Task: estimate the Stillinger-Weber (force field) result for Cd2HgS2Se (space group I-4m2, #119).
Answer: single-crystal elastic constant C44 36.84 GPa, Poisson's ratio (Hill) 0.276, longitudinal sound velocity vl (polycrystalline) 4.117 km s⁻¹, transverse elastic wave velocity in the polycrystal 2.289 km s⁻¹ and Debye temperature derived from elastic moduli 256.7 K

Task: estimate the DFT-LDA result for GeSn3O8 (space group Pmmm).
Answer: calculated band-gap energy 0.00 eV